Calculated properties

Crystal, Symmetry, System, Functional, Result
orthorhombic MoPtCo, Cmmm, -, HSE06, DOS within ~0.2 eV of EF 0.682 states/eV per atom
tetragonal Mo2PtRh, P4/mmm, -, LDA, DOS within ~0.2 eV of EF 0.724 states/eV per atom; mean magnitude of the group velocity on the Fermi surface 4.636 10⁵ m/s
monoclinic MgSnSSe, P2/m, at 9 GPa, LDA, DOS within ~0.2 eV of EF 0.093 states/eV per atom
orthorhombic Mo3Pt4Co, Cmm2, on the lattice of Mo3Ru4Co, PBEsol, DOS within ~0.2 eV of EF 0.901 states/eV per atom; GH 135.2 GPa; Hill-averaged Young's modulus 361.2 GPa; Hill-averaged Poisson ratio 0.336; longitudinal wave speed cL in a polycrystal 5.668 km/s; isotropic aggregate VS 2.819 km/s
orthorhombic Ti2Ta3V3, Immm, -, PBEsol, DOS within ~0.2 eV of EF 1.580 states/eV per atom
tetragonal TaNb2Mo3, P4/mmm, -, TPSS, DOS within ~0.2 eV of EF 0.608 states/eV per atom
RuZr2N, Immm, on the lattice of TiZr2N, AM05, DOS within ~0.2 eV of EF 0.993 states/eV per atom; mean magnitude of the group velocity on the Fermi surface 2.349 10⁵ m/s
cubic TiPdNi4, F-43m, -, HSE06, DOS within ~0.2 eV of EF 0.403 states/eV per atom
cubic ordered PtGe0.5Si0.5, Fm-3m, on the lattice of Ru2GeSi, WC, DOS within ~0.2 eV of EF 0.308 states/eV per atom; mean magnitude of the group velocity on the Fermi surface 10.05 10⁵ m/s
trigonal Ti5W4, P-3m1, on the lattice of V5W4, HSE06, DOS within ~0.2 eV of EF 0.899 states/eV per atom
rhombohedral PdNi2Sn4, R-3m, -, r²SCAN, DOS within ~0.2 eV of EF 0.327 states/eV per atom
tetragonal V3Rh2, I4/mmm, -, HISS, DOS within ~0.2 eV of EF 0.719 states/eV per atom
monoclinic PtPdZn4 (100), C2/m, 12.2 Å film, N12, DOS within ~0.2 eV of EF 0.274 states/eV per atom
Mo2RhCo, Pmmm, +3.6% uniaxial strain along [001], HSE06, DOS within ~0.2 eV of EF 0.398 states/eV per atom; mean magnitude of the group velocity on the Fermi surface 6.646 10⁵ m/s; energy relative to the unstrained structure 24.01 meV/atom; uniaxial stress (tension positive) 15.39 GPa
orthorhombic Pt4In, Imma, -, r2SCAN+D3(BJ)-ATM+SOC, DOS within ~0.2 eV of EF 0.615 states/eV per atom
trigonal Hf6AlGaN, P3m1, -, vdW-DF-C09, DOS within ~0.2 eV of EF 0.936 states/eV per atom